| Crystal | Space group | Functional | Result |
|---|---|---|---|
| Dy₉Sb₅O₅ | P4/n | r²SCAN | electrons per atom (filled shells, Dy 5d) 1.8; band centre from the Fermi level (filled shells, Dy 5d) -4.21 eV; electrons per atom (filled shells, Sb 5s) 1.5; band centre from the Fermi level (filled shells, Sb 5s) -9.99 eV; electrons per atom (filled shells, Sb 5p) 3.9; band centre from the Fermi level (filled shells, Sb 5p) -3.01 eV |
| Na(CH4ON2)Cl·H2O | C2 | r2SCAN+rVV10 | electrons per atom (filled shells, H 1s) 0.4; band centre from the valence band top (filled shells, H 1s) -6.84 eV; electrons per atom (filled shells, Cl 3p) 5.7; band centre from the valence band top (filled shells, Cl 3p) -0.88 eV |
| Hf₆ZnIn₂ | P-62m | r²SCAN | electrons per atom (filled shells, Hf 5d) 3.1; band centre from the Fermi level (filled shells, Hf 5d) -1.48 eV; electrons per atom (filled shells, Zn 3d) 9.9; band centre from the Fermi level (filled shells, Zn 3d) -7.43 eV; electrons per atom (filled shells, In 5s) 1.1; band centre from the Fermi level (filled shells, In 5s) -6.12 eV |
| Ta₃WMo₈ | P1 | r²SCAN | electrons per atom (filled shells, Ta 5d) 3.9; band centre from the Fermi level (filled shells, Ta 5d) -2.46 eV; electrons per atom (filled shells, W 5d) 4.9; band centre from the Fermi level (filled shells, W 5d) -2.65 eV; electrons per atom (filled shells, Mo 4d) 5.2; band centre from the Fermi level (filled shells, Mo 4d) -2.62 eV |